* bridgmanite (magnesium metasilicate) [Pnma], Ga-for-Mg substitution, 1 in 8: DFT (r2SCAN) net spin moment of the cell 1 μB, largest spin moment on one atom 0.297 μB
* ScPtAl [P-62m]: hybrid DFT (HSE06) volume 17 Å³ per atom
* Y3CoGe7 [Amm2]: DFT (r2SCAN) permittivity at 633 nm (ε1) -1.6, permittivity at 633 nm (ε2) 26
* WRu4NiAl2 [R-3m]: OFR2 density of states within about 0.2 eV of the Fermi level 0.694 states/eV per atom
* C18H17NO4 [P2_1]: r2SCAN+rVV10 nearest neighbours (C–H) 1.08 Å, nearest neighbours (C–O) 1.21 Å, nearest neighbours (C–C) 1.35 Å, nearest neighbours (C–N) 1.39 Å
* CaP [P-62m], Si on P's site, site 2e at 0 0 0.3: DD-RSH-CAM transition level above valence band (+1/0) 0.29 eV, transition level below conduction band (+1/0) 0.88 eV, transition level above valence band (0/-1) 0.72 eV, transition level below conduction band (0/-1) 0.45 eV
* MoCoNi2 [I-4m2]: DFT (r2SCAN) formation energy 0.0 eV per atom
* RbMgCrCl6 [P312]: hybrid DFT (HSE06) formation energy -1.8 eV per atom
* weberite-type La3TaO7 [Cmcm], (101) surface, ending in half a plane of O over O and O, from the bulk band edges: DFT (r2SCAN) surface ionization energy 6.0 eV
* Cd3(SeO3)2Cl2 [C2/m]: hybrid DFT (HSE06) calculated least direct gap 4.59 eV, calculated band gap with spin-orbit coupling 4.42 eV
* Nb4O5(201) [P4_2/nmc]: DFT (r2SCAN) (remark: on (201), next to Nb) barrier to splitting adsorbed H2 in r2SCAN 0.25 eV, energy of H2's fragments side by side in r2SCAN -0.67 eV, transition-state energy for splitting H2 in r2SCAN -0.11 eV
* RhPS4 [P-1]: r2SCAN+SOC valence spin splitting 0.00 meV, valence spin splitting coefficient α 0.00 eV Å, conduction spin splitting 0.00 meV, conduction spin splitting coefficient α 0.00 eV Å
* ThBiSb [P4/nmm]: r2SCAN+rVV10 colour CIELAB (L*) 76, colour CIELAB (a*) -6, colour CIELAB (b*) -2, colour CIELAB (C*) 6
* α-quartz SiO2 [P3221], C on O's site next to interstitial Li: hybrid DFT (HSE06) transition level above valence band (0/-1) 4.33 eV, transition level below conduction band (0/-1) 3.45 eV
* BaNd2PtO5(101) [P4/mbm], terminated by Nd over 2 O: DFT (r2SCAN) surface energy 1.3 J/m²
* La6ScGe2S14 [P3]: DFT (r2SCAN) plasma frequency 0.76 eV, rms Fermi velocity 1.80 ×10⁵ m/s, resistivity times mean free path 158 ×10⁻¹⁶ Ω m², lowest plasma frequency 0.32 eV, highest plasma frequency 1.24 eV, resistivity times mean free path along best axis 61.4 ×10⁻¹⁶ Ω m²